Calculated properties

- Ta4VMo3 (space group Pmmm): r2SCAN states at Fermi level with spin-orbit coupling 0.74 per eV per atom
- Tl<sub>3</sub>AgTe<sub>2</sub>Se<sub>6</sub> (space group C2/m): r2SCAN+rVV10 states at Fermi level with spin-orbit coupling 0.011 per eV per atom
- Y<sub>4</sub>AuGa<sub>3</sub> (space group Pmm2): r2SCAN states at Fermi level with spin-orbit coupling 0.59 per eV per atom
- Pd2AuZn9 (space group P4/mmm): r2SCAN states at Fermi level with spin-orbit coupling 0.28 per eV per atom
- Zr<sub>3</sub>Te (space group I-4): r2SCAN states at Fermi level with spin-orbit coupling 0.70 per eV per atom
- Mg<sub>2</sub>MnIr<sub>5</sub>B<sub>2</sub> (space group P4/mbm): r2SCAN states at Fermi level with spin-orbit coupling 0.26 per eV per atom, cohesive energy with spin-orbit coupling 5.61 eV/atom
- Sc<sub>2</sub>PtGa<sub>8</sub> (space group P4/mmm): r2SCAN states at Fermi level with spin-orbit coupling 0.32 per eV per atom
- TaFeAs (space group Pnma): r2SCAN states at Fermi level with spin-orbit coupling 0.56 per eV per atom
- Sr6Au5Sb (space group Immm): r2SCAN states at Fermi level with spin-orbit coupling 0.47 per eV per atom
- HfZr<sub>4</sub>Ru (space group C2/m): r2SCAN states at Fermi level with spin-orbit coupling 0.66 per eV per atom, cohesive energy with spin-orbit coupling 5.96 eV/atom
- Pt<sub>2</sub>HfIn (space group P6<sub>3</sub>/mmc): r2SCAN states at Fermi level with spin-orbit coupling 0.45 per eV per atom
- Co<sub>4</sub>Ir (space group I4/m): r2SCAN states at Fermi level with spin-orbit coupling 0.74 per eV per atom, cohesive energy with spin-orbit coupling 4.96 eV/atom
- BaCaAg<sub>2</sub>Bi<sub>2</sub> (space group P-3m1): r2SCAN+rVV10 states at Fermi level with spin-orbit coupling 0.04 per eV per atom
- Y7Pt3 (space group P63mc): r2SCAN states at Fermi level with spin-orbit coupling 1.10 per eV per atom, cohesive energy with spin-orbit coupling 5.28 eV/atom
- Ta<sub>3</sub>V<sub>3</sub>Sn<sub>2</sub> (space group R32): r2SCAN states at Fermi level with spin-orbit coupling 1.01 per eV per atom
- Au<sub>6</sub>In<sub>2</sub>Ga (space group P-3m1): r2SCAN states at Fermi level with spin-orbit coupling 0.32 per eV per atom
- Pd2AuAs (space group Cmcm): r2SCAN states at Fermi level with spin-orbit coupling 0.28 per eV per atom
- Ta<sub>3</sub>NbZn<sub>8</sub> (space group P3m1): r2SCAN states at Fermi level with spin-orbit coupling 0.33 per eV per atom, cohesive energy with spin-orbit coupling 3.56 eV/atom
- Pt<sub>3</sub>CuZn<sub>6</sub> (space group P2<sub>1</sub>/m): r2SCAN states at Fermi level with spin-orbit coupling 0.28 per eV per atom, cohesive energy with spin-orbit coupling 3.21 eV/atom
- ScMg<sub>2</sub>SnC (space group P4/mmm): r2SCAN states at Fermi level with spin-orbit coupling 0.45 per eV per atom
- WMnRh<sub>2</sub> (space group I4/mmm): r2SCAN states at Fermi level with spin-orbit coupling 0.49 per eV per atom, cohesive energy with spin-orbit coupling 5.57 eV/atom
- Pd<sub>2</sub>Au<sub>3</sub>Zn<sub>4</sub> (space group C2/m): r2SCAN states at Fermi level with spin-orbit coupling 0.23 per eV per atom
- Ba<sub>6</sub>Rh<sub>2</sub>Au (space group C2/m): r2SCAN states at Fermi level with spin-orbit coupling 0.74 per eV per atom
- MoPt<sub>2</sub>Ge<sub>2</sub>Si (space group Pmc2<sub>1</sub>): r2SCAN states at Fermi level with spin-orbit coupling 0.20 per eV per atom
- Sr<sub>6</sub>Ag<sub>5</sub>Au (space group Cmmm): r2SCAN states at Fermi level with spin-orbit coupling 0.79 per eV per atom
- PtAu<sub>3</sub>Sn<sub>6</sub> (space group P2<sub>1</sub>/c): r2SCAN states at Fermi level with spin-orbit coupling 0.34 per eV per atom
- Tl<sub>2</sub>AgNp<sub>2</sub>Se<sub>6</sub> (space group P-1): r2SCAN+rVV10 states at Fermi level with spin-orbit coupling 0.67 per eV per atom
- Cu<sub>2</sub>Au<sub>7</sub> (space group P-31m): r2SCAN states at Fermi level with spin-orbit coupling 0.29 per eV per atom
- AsTeSe<sub>3</sub> (space group P2<sub>1</sub>/m): r2SCAN+rVV10 states at Fermi level with spin-orbit coupling 0.21 per eV per atom
- La<sub>2</sub>MnTaN<sub>5</sub> (space group Cmc2<sub>1</sub>): r2SCAN states at Fermi level with spin-orbit coupling 0.10 per eV per atom, cohesive energy with spin-orbit coupling 5.96 eV/atom
- Ca2MgIr4Sn3 (space group P-4m2): r2SCAN states at Fermi level with spin-orbit coupling 0.43 per eV per atom
- V<sub>6</sub>Au<sub>2</sub>CN (space group P4/mmm): r2SCAN states at Fermi level with spin-orbit coupling 0.42 per eV per atom